LaFeRuGe2 (space group I-4m2, tetragonal) by r²SCAN => mean spins with what they induce (Fe) 2.78 μB
Ge2TeS (space group P21/m, monoclinic) by r²SCAN => highest phonon frequency 317 cm-1, highest longitudinal phonon frequency at gamma 301 cm-1, mean phonon frequency 127 cm-1, Debye temperature of the mean phonon frequency 244 K, widest phonon gap 35 cm-1, zero point energy 23.6 meV/atom
WSnPtS6 (space group P3m1, trigonal) by rev-vdW-DF2 => density of states within about 0.2 eV of the Fermi level 0.178 states/eV per atom
MgIn2GeP4 (space group I-42m, tetragonal) by HSE => formation energy -0.35 eV per atom
LaPt2GeSb (space group P21/m, monoclinic) by r²SCAN => resistivity times mean free path along worst axis 33.4 ×10⁻¹⁶ Ω m²
GdLuY2RuBr5 (space group P1) by r²SCAN => bulk modulus 23 GPa
Sc2Fe3Cu (space group P63/mmc, hexagonal) by r²SCAN => field gradient Vzz (Cu) -3.82 ×10²¹ V/m², field gradient's asymmetry (Cu) 0.00, quadrupole coupling size (Cu) 20.3 MHz, highest NQR line (Cu) 10.2 MHz
Sc4MgIr2Zn (space group R-3m, rhombohedral) by r²SCAN => permittivity at 633 nm (ε1) 3.0, permittivity at 633 nm (ε2) 12
rhombohedral MoS2(0001) on a SiO2(101) (P41212) substrate by r²SCAN+rVV10 with HSE06 band edges => valence offset (film less substrate) 3.72 eV, conduction offset (film less substrate) -2.42 eV
3C-Ag(111) deposited on tetragonal CsN3(100) by r²SCAN+rVV10 (remark: this method failed a lab check: work of separation) => work of separation 0.400 J/m²
Fr3Sb5O9 (space group P31m, trigonal) by r²SCAN+rVV10 => energy above hull 61 meV/atom, density 5.41 g/cm³, formation energy with spin-orbit coupling -1.515 eV/atom
Y3Al (space group Immm, orthorhombic) by r²SCAN => permittivity at 633 nm (ε1) 1.3, permittivity at 633 nm (ε2) 18
Si0.9Al0.1Ox glass by HSE (remark: a learned potential made the glass) => calculated gap with tail states 6.000 eV
AgInTeS (space group Cc), holes by r²SCAN + spin-orbit coupling (remark: The undoped crystal's own electrons and holes change the coefficient by 10 μV/K or more up to 10¹⁹ per cm³ at 900 K, and the second set's often at heavier doping and lower temperature too. Those values, of which some even have their sign reversed, hang on the gap, and on giving electrons and holes the same relaxation time. r2SCAN usually makes a gap too narrow. HSE06 gives these bands a gap of 1.09 eV) => highest power factor over relaxation time (with a coefficient of at least 100 microvolt per K, 300 K) 6.3 ×10¹⁰ W/(m K² s)
MnCuF6 (space group R-3), on the lattice of MnAgF6 by GGA-PBEsol => density of states within about 0.2 eV of the Fermi level 0.458 states/eV per atom, spin polarisation near the Fermi level -99.27 %, largest spin moment on one atom 2.507 μB
Ca4N2HBr (space group R-3m, rhombohedral) by r²SCAN => distance to the next valence band 0.00 eV
dolerophanite (Cu2O(SO4)), (1 1 -1) facet, outermost layer a half-occupied layer of Cu, subsurface O, O, S and CuO2 by r²SCAN => moment within spheres of topmost atoms (Cu) 0.55 μB
NbMo (space group Cmmm, orthorhombic) by r²SCAN => width of hyperbolic range 0.00 eV, mean interband ε2 from 800 to 2500 nm 36
Sn2Ge3C (space group P3m1), +1.2% biaxial strain in the (10-10) plane by MACE-MPA-0 (machine-learned potential) => volume 22.9 Å³ per atom
Cd2SiGeN4 (space group I-4, tetragonal), (1,1) superlattice by HSE => density 6.402 g/cm³, mean distance to the nearest neighbour 1.893 Å, lattice constant a 4.853 Å, lattice constant c 8.406 Å, mean distance from Si to its 4 nearest neighbours 1.749 Å, mean distance from Ge to its 4 nearest neighbours 1.855 Å
Tl2PtNp3O12 (space group R-3m, rhombohedral) by HSE => calculated least direct gap 2.57 eV
hcp Ar by HSE06+D3 => density 1.560 g/cm³ [experiment: Ar (fcc, Fm-3m): density = 1.771 g/cm³ (0 K)]
La2ZnIn3 (space group Cm, monoclinic) by r²SCAN => elastic constant (C44) 45.7 GPa, elastic constant (C55) 25.9 GPa, elastic constant (C66) 46.2 GPa, elastic constant (C15) 3.2 GPa, elastic constant (C25) 3.1 GPa, elastic constant (C35) 5.8 GPa
Mn2Ru3Ga (space group Cmmm) by r²SCAN => shear modulus 114 GPa, Young's modulus 290 GPa, Poisson ratio 0.27, density 9.99 g/cm³, hydrostatic bulk modulus 214 GPa, universal anisotropy index 0.83
wurtzite ZnO (space group P63mc), Ag on Zn's site next to Na on Zn's site by HSE => transition level above valence band (0/-1) 0.66 eV, transition level below conduction band (0/-1) 1.88 eV, transition level above valence band (-1/-2) 1.84 eV, transition level below conduction band (-1/-2) 0.69 eV
Lu3Sc4MgIr8 (space group P4/mmm, tetragonal) by r²SCAN => formation energy -1.00 eV per atom
Na2SiO3 (space group Cmc21, orthorhombic) by r²SCAN shifted to the HSE06 gap => refractive index at 589 nm (along a) 1.53, refractive index at 589 nm (along b) 1.53, refractive index at 589 nm (along c) 1.52 [experiment: refractive index = 1.52 (at 589 nm)]
Nb12IrAu3 (space group Pmmm) by r²SCAN => formation energy -0.22 eV per atom
Be2Cd3SSe4 (space group I-4m2, tetragonal), biaxially strained by -1.5% in the (001) plane by HSE => volume 22.6 Å³ per atom
Ru(0001)/LiCl(001) stack by r²SCAN+rVV10 (remark: this method failed a lab check: a work of adhesion's change between two substrates) => work of separation 0.520 J/m², work of adhesion (at most twice the metal's surface energy) 0.517 J/m², contact angle 147 degrees
MgIr2Si2 (space group I4/mmm, tetragonal) by r²SCAN => mean Bader charge (Mg) 1.67 e, mean Bader charge (Ir) -1.81 e, mean Bader charge (Si) 0.98 e
RbKSnS3 (space group P-1, triclinic) by r²SCAN+rVV10 => electron density of states mass 0.48 m_e, effective density of conduction states at 300 K 8.3e+18 per cm³, distance to the next conduction band 0.33 eV, hole mass 3.1 m_e, hole density of states mass 7.2 m_e, effective density of valence states at 300 K 4.8e+20 per cm³